Simulation summary

At the DFT (r2SCAN) level, Na2Sc5AlSn2O2 (space group I4/mmm) shows a conventional cell volume (Z = 2) of 499.0 Å³.
At the DFT (r2SCAN) level, the Fe-Co-Ga compound Fe4Co5Ga (space group C2/m) shows a cell volume V (20 atoms) of 229.6 Å³ and a volume per atom of 11.48 Å³.
At the DFT (PBEsol) level, LiGaS2 (space group P3m1) (remark: doubtful) shows a volume of the conventional unit cell (Z = 1) of 80.17 Å³ and a volume per atom of 20.04 Å³.
At the MS-PBEl level, the Nb-Pd compound NbPd (space group P4/nmm) shows a cell volume (Z = 2) of 65.66 Å³ and a volume per atom of 16.41 Å³.